Simulation summary

Formula & Symmetry & Theory & α_sol (flat surface) [%] & Daylight transmittance at a film thickness of 10 nm [%] & Q_LSP (−ε′/ε″) at 633 nm & R(633 nm) [%] & Polarization contrast in reflectance at 633 nm [points] & Redness minus yellowness (a* − b*) \\
\hline
monoclinic ZnSc₈Hf₆N₁₅ & #12 & r²SCAN & 42 & 93 & 1.70 & 57 & 19 & 65 \\